Calculated properties

DFT (LDA) gives B1 barium telluride a harmonic average of the effective mass of holes over crystal directions of 0.353 m0.
DFT-r2SCAN gives stishovite (SiO2) (space group P42/mnm) (at 4 GPa) a harmonic average of the effective mass of holes over crystal directions of 1.221 m0.
DFT-PBEsol gives Na2HgO2 (sodium mercury oxide) (space group I4/mmm) (-1.5% equibiaxial strain in (001)) (remark: doubtful) a harmonic average of the effective mass of holes over crystal directions of 2.558 m0.
WC gives TiRuAl2 (space group F-43m) a harmonic average of the effective mass of holes over crystal directions of 0.610 m0.
DFT (LDA) predicts that AlB2N3 (space group Cmc21) has a harmonic average of the effective mass of holes over crystal directions of 0.701 m0 and a mixing enthalpy with respect to P63mc AlN and P63mc BN of 152.7 meV atom⁻¹.
DFT (LDA) predicts that AgScO2 (silver scandium oxide) (space group P63/mmc) (cell parameters taken from AgGaO2) has a harmonic average of the effective mass of holes over crystal directions of 0.738 m0.
WC gives fluorite-type strontium fluoride (+0.75% equibiaxial strain in (110)) (remark: doubtful) a harmonic average of the effective mass of holes over crystal directions of 2.143 m0.
PBE+D3 gives B2PSb (space group R3m) (+3% strain along the [0001] axis, no transverse cell relaxation) (remark: doubtful: the gap is so narrow that the bands may be inverted) a harmonic average of the effective mass of holes over crystal directions of 0.263 m0.
RPBE gives GeC (germanium carbide) (space group R-3m) (uniaxial strain ε = +2.4% along [0001]) a harmonic average of the effective mass of holes over crystal directions of 0.269 m0, an energy difference ΔE with respect to the unstrained lattice of 7.893 meV atom⁻¹ and a uniaxial stress (tension positive) of 8.112 GPa.
DFT-PBE predicts that marcasite-type FeP2 (space group Pnnm) (+4.5% biaxial strain in the (001) plane) (remark: doubtful: the gap is so narrow that the bands may be inverted) has a harmonic average of the effective mass of holes over crystal directions of 4.077 m0.
DFT-PBEsol predicts that BeZnS2 (space group P3m1) (+3% uniaxial strain along [0001], other dimensions held) has a harmonic average of the effective mass of holes over crystal directions of 0.527 m0, an energy difference ΔE with respect to the unstrained lattice of 8.228 meV atom⁻¹ and a uniaxial stress (tension positive) of 5.349 GPa.
DFT-PBEsol gives Sn3GeSi2N8 (space group Imm2) ([001], [010] shear strain component = +1.12%) a harmonic average of the effective mass of holes over crystal directions of 0.818 m0, an energy difference ΔE with respect to the unstrained lattice of 0.753 meV atom⁻¹ and a shear component of the stress tensor of 1.958 GPa.
DFT-PBEsol predicts that Li3Sb (lithium antimonide) (space group Fm-3m) (-0.8% equibiaxial strain in (001)) has a harmonic average of the effective mass of holes over crystal directions of 0.276 m0, an energy difference ΔE with respect to the unstrained lattice of 0.283 meV atom⁻¹ and an average in-plane normal stress (+ tensile, − compressive) of -0.354 GPa.
PBEsol+D3(BJ) gives ZnSiN2 (zinc silicon nitride) (space group R3m) (+0.75% equibiaxial strain in (0001)) a harmonic average of the effective mass of holes over crystal directions of 0.544 m0.
DFT-r2SCAN predicts that AgI (space group F-43m) has a harmonic average of the effective mass of holes over crystal directions of 0.465 m0.
DFT (LDA) gives zinc blende boron antimonide a harmonic average of the effective mass of holes over crystal directions of 0.209 m0.